Simulation summary

r2SCAN+rVV10 gives BaSr₂Te₃ [No. 71] an energy separation ΔE to the next valence band of 0.00 eV.

r2SCAN+rVV10 predicts that C₄H₈N₂OS [No. 14] has an energy separation ΔE to the next valence band of 0.00 eV.

r2SCAN gives LiCaTa2O6F [Imma] an energy separation ΔE to the next valence band of 0.00 eV.

r2SCAN gives BaSrBiSbO₆ [No. 216] an energy separation ΔE to the next valence band of 1.38 eV.

r2SCAN+rVV10 gives C₄H₂Ag₂O₄ [No. 14] an energy separation ΔE to the next valence band of 0.00 eV.

r2SCAN+rVV10 gives NaTl₅Cl₆ [No. 12] an energy separation ΔE to the next valence band of 0.20 eV.

r2SCAN+rVV10 predicts that Rb4Ru2OCl10 [I4/mmm] has an energy separation ΔE to the next valence band of 0.00 eV.

r2SCAN+rVV10 predicts that Ag₂Sn₃Te₄ [No. 12] has an energy separation ΔE to the next valence band of 0.36 eV.

r2SCAN gives SrV2O6 [C2/c] an energy separation ΔE to the next valence band of 0.00 eV.

r2SCAN+rVV10 gives YBiTe₃ [No. 11] an energy separation ΔE to the next valence band of 0.00 eV.

r2SCAN predicts that KNd₂CuS₄ [No. 63] has an energy separation ΔE to the next valence band of 0.02 eV.

r2SCAN gives AgAlGeO₄ [No. 82] an energy separation ΔE to the next valence band of 0.60 eV.